formula  space group  system  functional  remark  result
CoSF  P2/m  (110) surface, ending in F over S, from the bulk band edges  r2SCAN  -  surface ionisation energy 5.61 eV
HgGaSbS  R3m  -  PBEsol  -  single-crystal elastic constant C44 21.34 GPa; ν_H 0.302; longitudinal wave velocity of the polycrystalline aggregate 3.609 km/s; S-wave velocity of the polycrystalline material 1.920 km/s; Debye temperature (elastic) 212.8 K
YbPdZn  -  slab cut parallel to the (001) plane, approximately 8 Å thick, with Ce on the outermost Yb sites  TM  4f moments left out  spin polarization P close to the Fermi level 34.76 %; highest spin moment of any atom 1.030 μ_B
CaYb(CN2)Cl2  Cm  -  r2SCAN  -  convex hull distance ΔE_hull 0.0 meV atom⁻¹; cohesive energy 5.15 eV per atom; density ρ 4.24 g/cm^3; ΔH_f (incl. SOC) -1.725 eV per atom
rhombohedral Na₄Ba₂Pb₂Te₃  R3̄m  -  optB86b-vdW  -  density ρ 5.01 g/cm^3; formation energy with respect to competing phases 18 meV atom⁻¹; density of states at the Fermi level 0.06 per eV per atom
Si(100) with a Ni₃Si overlayer, with interfacial Sb  -  -  r2SCAN  -  specific interface energy γ_i 0.90 J m-2
Ba2ZrOSe3  Immm  -  r2SCAN+rVV10  -  convex hull distance ΔE_hull 98 meV atom⁻¹; cohesive energy 5.51 eV per atom; density ρ 5.52 g/cm^3
orthorhombic CaB₄O₇  Pmn2₁  hole trapped by its own lattice distortion  r2SCAN  -  polaron binding energy 1.11 eV; trap level above the valence band edge 2.63 eV; energy cost of the lattice distortion 1.52 eV; migration barrier 0.49 eV
NdCrO3  Pnma  -  r2SCAN+U  -  mean onsite force constant of the neodymium atoms 207 N/m; mean onsite force constant of the chromium atoms 373 N/m; mean onsite force constant of the oxygen atoms 198 N/m
rhombohedral Y₂SbAs  R3̄m  -  HSE06  -  calculated band gap with SOC 0.00 eV
monoclinic Cu₃InO₆  Cm  -  r2SCAN  the magnetic order is undecided  maximum local magnetic moment 0.59 μ_B; saturation magnetisation μ_0M_s 0.13 T; Fermi-level spin polarization magnitude 10 %; energy of the lowest non-ferromagnetic order relative to the ferromagnetic state -8 meV per magnetic atom
åkermanite-type Sr₂CuSi₂O₇  -  point defect V_O×, 8f position, fractional coordinates 0.08, 0.19, 0.82, oxygen-rich environment  r2SCAN  -  unrelaxed defect formation energy 5.52 eV
orthorhombic MgPtGe₂  Cmcm  -  r2SCAN  -  ρλ along the worst axis 19.8 ×10⁻¹⁶ Ω m²
rhombohedral CsGeBr₃  R3m  -  SCAN  -  ΔE_f -1.23 eV per atom
orthorhombic Si₂Se  Cmcm  point defect Cl_Se, in the growth regime where the defect forms most readily  r2SCAN+rVV10 with HSE06 band edges  -  formation energy E_f of the defect with charge +1 for a Fermi level at the top of the valence band 1.39 eV; formation energy E_f of the defect with charge 0 for a Fermi level at the top of the valence band 1.50 eV; formation energy E_f of the defect with charge -1 for a Fermi level at the top of the valence band 2.08 eV
GeSc2Se4  R3m  -  LDA  -  volume per atom 22.4 A^3/atom